Calculated properties

| crystal | space group | system | method | binding energy relative to the Fermi level [eV] | core-level shift [eV] | initial-state core-level shift [eV] | screening correction to the initial-state core-level shift [eV] |
|---|---|---|---|---|---|---|---|
| Bi2SbTe3 | P-3m1, #164 | Sb 3d core electrons, reference: antimony, in space group 166 | r²SCAN | 528.20 | 0.00 | -0.22 | 0.22 |
| tetragonal tungsten bronze Ba3Ta5O15 | - | Ba 3d core electrons, reference: barium, in space group 229 | r²SCAN | 781.22 | 0.72 | -0.79 | 1.51 |